## tetragonal Ti₄ZrCu (P4/mmm)
r²SCAN results
unit-cell volume: 103.4 Å³
number of atoms in the cell: 6

## hexagonal TaN (tantalum nitride) (P6₃/mmc)
PBEsol results
unit-cell volume (Z = 2): 42.47 Å³
volume per atom: 10.62 Å³